Compound  Space group  Method  net magnetic moment μ [Bohr magnetons per atom]
LaGaGeI  P3̄m1  r2SCAN+D4  0.0
CdNiTcO₄  Imma  r2SCAN+U  0.1